Calculated properties

Cs(O2)4 (space group C2/m) / HSE06 / largest unsigned sphere-projected magnetic moment among oxygen sites: 0.52 μ_B
Gd4B3C4 (space group #10) / r2SCAN / net magnetic moment μ: 0.00 Bohr magnetons per atom